Q: What does DFT (r2SCAN) give for tetragonal ordered W0.5Mo0.5Pd2 (#123)?
A: The energy above hull is 31 meV/atom, the cohesive energy is 5.05 eV/atom, the states at Fermi level is 0.76 per eV per atom, the unenhanced Sommerfeld coefficient is 5.40 mJ/(mol K²), the density is 13.03 g/cm³ and the formation energy with spin-orbit coupling is -0.043 eV/atom.

Q: What does DFT (r2SCAN) give for orthorhombic Cu2Cr3NbS8 (#17)?
A: The energy above hull is 2 meV/atom, the cohesive energy is 4.40 eV/atom, the states at Fermi level is 0.23 per eV per atom, the unenhanced Sommerfeld coefficient is 7.4 mJ/(mol K²) and the density is 4.28 g/cm³.

Q: What does DFT (r2SCAN) give for cubic ScZrZnGa (#216)?
A: The energy above hull is 86 meV/atom, the cohesive energy is 3.99 eV/atom, the states at Fermi level is 0.33 per eV per atom, the unenhanced Sommerfeld coefficient is 3.16 mJ/(mol K²) and the density is 6.13 g/cm³.

Task: estimate the DFT (r2SCAN) result for orthorhombic Hf4Fe3Ni (#47).
Answer: energy above hull 71 meV/atom, cohesive energy 5.71 eV/atom, states at Fermi level 0.48 per eV per atom, unenhanced Sommerfeld coefficient 9.12 mJ/(mol K²), density 12.47 g/cm³ and formation energy with spin-orbit coupling -0.210 eV/atom

Task: estimate the DFT (r2SCAN) result for monoclinic Ca2ScHfP4 (#10).
Answer: energy above hull 67 meV/atom, cohesive energy 4.92 eV/atom, states at Fermi level 0.29 per eV per atom, unenhanced Sommerfeld coefficient 5.44 mJ/(mol K²), density 4.18 g/cm³ and formation energy with spin-orbit coupling -1.404 eV/atom

Q: What does DFT (r2SCAN) give for monoclinic Ca2ZrTaN4 (#10)?
A: The energy above hull is 7 meV/atom, the cohesive energy is 6.23 eV/atom, the states at Fermi level is 0.20 per eV per atom, the unenhanced Sommerfeld coefficient is 3.68 mJ/(mol K²), the density is 6.73 g/cm³ and the formation energy with spin-orbit coupling is -1.607 eV/atom.

Q: What does DFT (r2SCAN) give for VNiPt4 (C2/m)?
A: The energy above hull is 70 meV/atom, the cohesive energy is 5.67 eV/atom, the states at Fermi level is 0.91 per eV per atom, the unenhanced Sommerfeld coefficient is 12.84 mJ/(mol K²), the density is 17.33 g/cm³ and the formation energy with spin-orbit coupling is -0.318 eV/atom.

Task: estimate the DFT (r2SCAN) result for tetragonal Pd5AgSb (#123).
Answer: energy above hull 45 meV/atom, cohesive energy 3.94 eV/atom, states at Fermi level 0.40 per eV per atom, unenhanced Sommerfeld coefficient 6.65 mJ/(mol K²), density 10.62 g/cm³ and formation energy with spin-orbit coupling -0.231 eV/atom

Task: estimate the DFT (r2SCAN) result for tetragonal YPtB4 (#139).
Answer: energy above hull 0.0 meV/atom, cohesive energy 6.43 eV/atom, states at Fermi level 0.18 per eV per atom, unenhanced Sommerfeld coefficient 2.52 mJ/(mol K²), density 8.17 g/cm³ and formation energy with spin-orbit coupling -0.669 eV/atom

Q: What does DFT (r2SCAN) give for hexagonal KNi2In9 (#191)?
A: The energy above hull is 11 meV/atom, the cohesive energy is 2.84 eV/atom, the states at Fermi level is 0.30 per eV per atom, the unenhanced Sommerfeld coefficient is 8.4 mJ/(mol K²) and the density is 6.88 g/cm³.

Q: What does r2SCAN+rVV10 give for tetragonal Ni5GaSe2 (#139)?
A: The energy above hull is 0.0 meV/atom, the cohesive energy is 4.48 eV/atom, the states at Fermi level is 0.35 per eV per atom, the unenhanced Sommerfeld coefficient is 6.56 mJ/(mol K²) and the density is 7.49 g/cm³.

Q: What does r2SCAN+rVV10 give for monoclinic InTaI6 (#12)?
A: The energy above hull is 78 meV/atom, the cohesive energy is 2.96 eV/atom, the states at Fermi level is 0.04 per eV per atom, the unenhanced Sommerfeld coefficient is 0.80 mJ/(mol K²), the density is 5.50 g/cm³ and the formation energy with spin-orbit coupling is -0.490 eV/atom.